At the r2SCAN+rVV10 level, PaGdTe4 (Imm2) shows an E_form of -1.26 eV atom⁻¹. At the r²SCAN level, AuSb (Fm-3m) shows an E_form of -0.02 eV atom⁻¹.